Computed values

crystal & symmetry & functional & remark & phonon thermal conductivity along the c-axis at room temperature [W m-1 K-1] \\
\hline
ordered Hg$_{0.2}$Cd$_{0.8}$Se & R3m & PBEsol & doubtful: two programs disagree under PBEsol & 1.514 \\
ordered Mg$_{0.25}$Cd$_{0.25}$Zn$_{0.5}$O & R3m & r²SCAN & doubtful & 6.228 \\